Compound; Symmetry; Case; Theory; Enthalpy of mixing [meV/atom]; Regular-solution interaction parameter [eV per shared site]; Mass density [g/cm^3]; V/V_Vegard − 1 [%]
IrAl0.75Mg2.25; P63/mmc; random alloy; r2SCAN meta-GGA; -23.0; -0.164; 6.33; -0.3